Computed values

## Li3UN3 (Pm-3m)
DFT-r2SCAN results
distance to the convex hull: 0.0 meV atom⁻¹
E_coh: 4.67 eV atom⁻¹
mass density: 6.03 g/cc
ΔEf with SOC: -1.185 eV atom⁻¹